{"compound": "Al2S3", "space_group": "Cc", "method": "r²SCAN", "unit cell volume [Å³]": 434.2, "number of atoms in the cell": 20}
{"compound": "monoclinic GaAlO3", "method": "MACE-MPA-0 (machine-learned potential)", "unit cell volume (Z = 4) [Å³]": 207.9}
{"compound": "hexagonal BN", "method": "LDA", "unit cell volume [Å³]": 35.02, "number of formula units Z": 2}
{"compound": "ScMgAlC2", "space_group": "P3m1", "method": "r²SCAN", "unit cell volume (Z = 1) [Å³]": 64.15}